Calculated properties

* VRh2Pd (space group P4/mmm): PBEsol+SOC average band velocity magnitude at E_F 2.850 10⁵ m/s
* BaSrIrMg (space group R3m): OFR2 (remark: doubtful) average band velocity magnitude at E_F 3.301 10⁵ m/s